Calculated properties

HSE06 with spin–orbit coupling run on nevskite (BiSe), electrons as charge carriers finished: thermopower S with 1e+18 carriers/cm³ at 300 K = -25 uV/K, thermopower S with 1e+19 carriers/cm³ at 300 K = -32 uV/K, thermopower S with 1e+20 carriers/cm³ at 300 K = -56 uV/K
HSE06 with spin–orbit coupling run on orthorhombic Ca2MgMoN4 (space group Pmn21, #31), holes finished: thermopower S with 1e+18 carriers/cm³ at 300 K = 637 uV/K, thermopower S with 1e+19 carriers/cm³ at 300 K = 439 uV/K, thermopower S with 1e+20 carriers/cm³ at 300 K = 244 uV/K, thermopower S with 1e+21 carriers/cm³ at 300 K = 88 uV/K
HSE06 with spin–orbit coupling run on triclinic C5H5N2NaO4 (space group P-1, #2), holes finished: thermopower S with 1e+18 carriers/cm³ at 300 K = 643 uV/K, thermopower S with 1e+19 carriers/cm³ at 300 K = 445 uV/K, thermopower S with 1e+20 carriers/cm³ at 300 K = 248 uV/K, thermopower S with 1e+21 carriers/cm³ at 300 K = 63 uV/K
r2SCAN with spin–orbit coupling run on Au2SeS (space group Cm), holes (remark: The undoped crystal's own electrons and holes change the coefficient by 10 μV/K or more up to 10¹⁸ per cm³ at 300 K, up to 10¹⁹ at 600 K and up to 10²⁰ at 900 K, and the second set's often at heavier doping and lower temperature too. Those values, of which some even have their sign reversed, hang on the gap, and on giving electrons and holes the same relaxation time. r2SCAN usually makes a gap too narrow. HSE06 gives these bands a gap of 0.55 eV) finished: thermopower S with 1e+18 carriers/cm³ at 300 K = 409 uV/K, thermopower S with 1e+19 carriers/cm³ at 300 K = 346 uV/K, thermopower S with 1e+20 carriers/cm³ at 300 K = 163 uV/K, thermopower S with 1e+21 carriers/cm³ at 300 K = 44 uV/K
HSE06 with spin–orbit coupling run on tetragonal BaAu2F12 (space group P-4m2, #115), holes finished: thermopower S with 1e+18 carriers/cm³ at 300 K = 697 uV/K, thermopower S with 1e+19 carriers/cm³ at 300 K = 499 uV/K, thermopower S with 1e+20 carriers/cm³ at 300 K = 305 uV/K, thermopower S with 1e+21 carriers/cm³ at 300 K = 141 uV/K
HSE06 with spin–orbit coupling run on MgSe2O5 (space group Pbcn), electrons finished: thermopower S with 1e+18 carriers/cm³ at 300 K = -525 uV/K, thermopower S with 1e+19 carriers/cm³ at 300 K = -329 uV/K, thermopower S with 1e+20 carriers/cm³ at 300 K = -147 uV/K
HSE06 with spin–orbit coupling run on tetragonal ordered Hg0.25Cd0.75Te (space group I-42m, #121), electrons as charge carriers finished: thermopower S with 1e+18 carriers/cm³ at 300 K = -174 uV/K, thermopower S with 1e+19 carriers/cm³ at 300 K = -55 uV/K
HSE06 with spin–orbit coupling run on Ba5OSe4 (space group I4), electrons finished: thermopower S with 1e+18 carriers/cm³ at 300 K = -495 uV/K, thermopower S with 1e+19 carriers/cm³ at 300 K = -305 uV/K, thermopower S with 1e+20 carriers/cm³ at 300 K = -145 uV/K, thermopower S with 1e+21 carriers/cm³ at 300 K = -32 uV/K
HSE06 with spin–orbit coupling run on monoclinic Hg3TeSe2 (space group Cc, #9), holes finished: thermopower S with 1e+18 carriers/cm³ at 300 K = -40 uV/K, thermopower S with 1e+19 carriers/cm³ at 300 K = 157 uV/K, thermopower S with 1e+20 carriers/cm³ at 300 K = 99 uV/K, thermopower S with 1e+21 carriers/cm³ at 300 K = 28 uV/K
HSE06 with spin–orbit coupling run on monoclinic Cu2CdSnSeS3 (space group Cm, #8), electrons as charge carriers finished: thermopower S with 1e+18 carriers/cm³ at 300 K = -239 uV/K, thermopower S with 1e+19 carriers/cm³ at 300 K = -88 uV/K, thermopower S with 1e+20 carriers/cm³ at 300 K = -26 uV/K
r2SCAN with spin–orbit coupling run on orthorhombic Na5WO4N (space group Cmc21, #36), electrons as charge carriers finished: thermopower S with 1e+18 carriers/cm³ at 300 K = -623 uV/K, thermopower S with 1e+19 carriers/cm³ at 300 K = -426 uV/K, thermopower S with 1e+20 carriers/cm³ at 300 K = -236 uV/K, thermopower S with 1e+21 carriers/cm³ at 300 K = -84 uV/K
r2SCAN with spin–orbit coupling run on orthorhombic In2Te3 (space group Imm2, #44), electrons as charge carriers (remark: The undoped crystal's own electrons and holes change the coefficient by 10 μV/K or more up to 10¹⁹ per cm³ at 900 K, and the second set's often at heavier doping and lower temperature too. Those values hang on the gap, and on giving electrons and holes the same relaxation time. r2SCAN usually makes a gap too narrow. HSE06 gives these bands a gap of 0.86 eV) finished: thermopower S with 1e+18 carriers/cm³ at 300 K = -223 uV/K, thermopower S with 1e+19 carriers/cm³ at 300 K = -96 uV/K, thermopower S with 1e+20 carriers/cm³ at 300 K = -98 uV/K, thermopower S with 1e+21 carriers/cm³ at 300 K = -43 uV/K
HSE06 with spin–orbit coupling run on CaSb4Te7 (space group P-3m1), holes finished: thermopower S with 1e+18 carriers/cm³ at 300 K = 241 uV/K, thermopower S with 1e+19 carriers/cm³ at 300 K = 121 uV/K, thermopower S with 1e+20 carriers/cm³ at 300 K = 73 uV/K
HSE06 with spin–orbit coupling run on monoclinic Ba2ZnO3 (space group C2/c, #15), electrons as charge carriers finished: thermopower S with 1e+18 carriers/cm³ at 300 K = -365 uV/K, thermopower S with 1e+19 carriers/cm³ at 300 K = -178 uV/K, thermopower S with 1e+20 carriers/cm³ at 300 K = -56 uV/K, thermopower S with 1e+21 carriers/cm³ at 300 K = -35 uV/K
r2SCAN with spin–orbit coupling run on sillimanite (Al2SiO5), electrons as charge carriers finished: thermopower S with 1e+18 carriers/cm³ at 300 K = -385 uV/K, thermopower S with 1e+19 carriers/cm³ at 300 K = -196 uV/K, thermopower S with 1e+20 carriers/cm³ at 300 K = -60 uV/K
r2SCAN with spin–orbit coupling run on monoclinic Sr2(O2)F2 (space group C2/m, #12), holes finished: thermopower S with 1e+18 carriers/cm³ at 300 K = 663 uV/K, thermopower S with 1e+19 carriers/cm³ at 300 K = 464 uV/K, thermopower S with 1e+20 carriers/cm³ at 300 K = 266 uV/K, thermopower S with 1e+21 carriers/cm³ at 300 K = 80 uV/K
r2SCAN with spin–orbit coupling run on Ge4Te3Se (space group R3m), holes (remark: The undoped crystal's own electrons and holes change the coefficient by 10 μV/K or more up to 10¹⁹ per cm³ at 600 K and up to 10²⁰ at 900 K, and the second set's often at heavier doping and lower temperature too. Those values hang on the gap, and on giving electrons and holes the same relaxation time. r2SCAN usually makes a gap too narrow. HSE06 gives these bands a gap of 0.42 eV) finished: thermopower S with 1e+18 carriers/cm³ at 300 K = 495 uV/K, thermopower S with 1e+19 carriers/cm³ at 300 K = 306 uV/K, thermopower S with 1e+20 carriers/cm³ at 300 K = 135 uV/K, thermopower S with 1e+21 carriers/cm³ at 300 K = 34 uV/K
HSE06 with spin–orbit coupling run on triclinic Ru3Al2Si3 (space group P-1, #2), holes finished: thermopower S with 1e+18 carriers/cm³ at 300 K = 353 uV/K, thermopower S with 1e+19 carriers/cm³ at 300 K = 183 uV/K, thermopower S with 1e+20 carriers/cm³ at 300 K = 90 uV/K, thermopower S with 1e+21 carriers/cm³ at 300 K = 26 uV/K
r2SCAN with spin–orbit coupling run on monoclinic ZrGeF6 (space group P2/c, #13), holes finished: thermopower S with 1e+18 carriers/cm³ at 300 K = 643 uV/K, thermopower S with 1e+19 carriers/cm³ at 300 K = 446 uV/K, thermopower S with 1e+20 carriers/cm³ at 300 K = 259 uV/K, thermopower S with 1e+21 carriers/cm³ at 300 K = 114 uV/K
HSE06 with spin–orbit coupling run on monoclinic HfSn(PO4)2 (space group C2/m, #12), holes finished: thermopower S with 1e+18 carriers/cm³ at 300 K = 626 uV/K, thermopower S with 1e+19 carriers/cm³ at 300 K = 429 uV/K, thermopower S with 1e+20 carriers/cm³ at 300 K = 239 uV/K, thermopower S with 1e+21 carriers/cm³ at 300 K = 92 uV/K
HSE06 with spin–orbit coupling run on orthorhombic PdAg2S (space group Cmcm, #63), holes finished: thermopower S with 1e+18 carriers/cm³ at 300 K = 2 uV/K, thermopower S with 1e+19 carriers/cm³ at 300 K = 2 uV/K, thermopower S with 1e+20 carriers/cm³ at 300 K = 2 uV/K, thermopower S with 1e+21 carriers/cm³ at 300 K = 7 uV/K
HSE06 with spin–orbit coupling run on Sc4GeTe4 (space group C2/m), electrons finished: thermopower S with 1e+18 carriers/cm³ at 300 K = -21 uV/K, thermopower S with 1e+19 carriers/cm³ at 300 K = -22 uV/K, thermopower S with 1e+20 carriers/cm³ at 300 K = -27 uV/K, thermopower S with 1e+21 carriers/cm³ at 300 K = -23 uV/K
r2SCAN with spin–orbit coupling run on orthorhombic Cs2HgSe2 (space group Pbam, #55), electrons as charge carriers finished: thermopower S with 1e+18 carriers/cm³ at 300 K = -424 uV/K, thermopower S with 1e+19 carriers/cm³ at 300 K = -232 uV/K, thermopower S with 1e+20 carriers/cm³ at 300 K = -83 uV/K, thermopower S with 1e+21 carriers/cm³ at 300 K = -48 uV/K
HSE06 with spin–orbit coupling run on cubic Ag3AsO4 (space group P-43n, #218), electrons as charge carriers finished: thermopower S with 1e+18 carriers/cm³ at 300 K = -348 uV/K, thermopower S with 1e+19 carriers/cm³ at 300 K = -164 uV/K, thermopower S with 1e+20 carriers/cm³ at 300 K = -46 uV/K
HSE06 with spin–orbit coupling run on orthorhombic Cs2LiVO4 (space group Cmc21, #36), electrons as charge carriers (remark: The electrons are so heavy that they may hop rather than move in bands, which the calculation assumes) finished: thermopower S with 1e+18 carriers/cm³ at 300 K = -717 uV/K, thermopower S with 1e+19 carriers/cm³ at 300 K = -519 uV/K, thermopower S with 1e+20 carriers/cm³ at 300 K = -322 uV/K, thermopower S with 1e+21 carriers/cm³ at 300 K = -136 uV/K
r2SCAN with spin–orbit coupling run on hexagonal InAl11O17 (space group P63/mmc, #194), holes finished: thermopower S with 1e+18 carriers/cm³ at 300 K = 714 uV/K, thermopower S with 1e+19 carriers/cm³ at 300 K = 515 uV/K, thermopower S with 1e+20 carriers/cm³ at 300 K = 317 uV/K, thermopower S with 1e+21 carriers/cm³ at 300 K = 121 uV/K
r2SCAN with spin–orbit coupling run on rhombohedral CdSe (space group R3m, #160), holes (remark: The undoped crystal's own electrons and holes change the coefficient by 10 μV/K or more up to 10¹⁸ per cm³ at 900 K, and the second set's often at heavier doping and lower temperature too. Those values hang on the gap, and on giving electrons and holes the same relaxation time. r2SCAN usually makes a gap too narrow. HSE06 gives these bands a gap of 1.44 eV) finished: thermopower S with 1e+18 carriers/cm³ at 300 K = 514 uV/K, thermopower S with 1e+19 carriers/cm³ at 300 K = 318 uV/K, thermopower S with 1e+20 carriers/cm³ at 300 K = 141 uV/K, thermopower S with 1e+21 carriers/cm³ at 300 K = 41 uV/K
r2SCAN with spin–orbit coupling run on monoclinic TeSe3O9 (space group Cc, #9), holes (remark: The holes are so heavy that they may hop rather than move in bands, which the calculation assumes) finished: thermopower S with 1e+18 carriers/cm³ at 300 K = 757 uV/K, thermopower S with 1e+19 carriers/cm³ at 300 K = 559 uV/K, thermopower S with 1e+20 carriers/cm³ at 300 K = 360 uV/K, thermopower S with 1e+21 carriers/cm³ at 300 K = 158 uV/K
HSE06 with spin–orbit coupling run on low-temperature Mg2NiH4, electrons as charge carriers finished: thermopower S with 1e+18 carriers/cm³ at 300 K = -557 uV/K, thermopower S with 1e+19 carriers/cm³ at 300 K = -360 uV/K, thermopower S with 1e+20 carriers/cm³ at 300 K = -175 uV/K, thermopower S with 1e+21 carriers/cm³ at 300 K = -47 uV/K
HSE06 with spin–orbit coupling run on colquiriite-type LiSrAlF6, electrons as charge carriers finished: thermopower S with 1e+18 carriers/cm³ at 300 K = -421 uV/K, thermopower S with 1e+19 carriers/cm³ at 300 K = -228 uV/K, thermopower S with 1e+20 carriers/cm³ at 300 K = -76 uV/K
HSE06 with spin–orbit coupling run on tetragonal Be2SnGeAs4 (space group I-4, #82), holes finished: thermopower S with 1e+18 carriers/cm³ at 300 K = 373 uV/K, thermopower S with 1e+19 carriers/cm³ at 300 K = 208 uV/K, thermopower S with 1e+20 carriers/cm³ at 300 K = 92 uV/K, thermopower S with 1e+21 carriers/cm³ at 300 K = 32 uV/K
HSE06 with spin–orbit coupling run on trigonal CaAgGaF6 (space group P-31c, #163), holes (remark: The holes are so heavy that they may hop rather than move in bands, which the calculation assumes) finished: thermopower S with 1e+18 carriers/cm³ at 300 K = 796 uV/K, thermopower S with 1e+19 carriers/cm³ at 300 K = 598 uV/K, thermopower S with 1e+20 carriers/cm³ at 300 K = 399 uV/K, thermopower S with 1e+21 carriers/cm³ at 300 K = 200 uV/K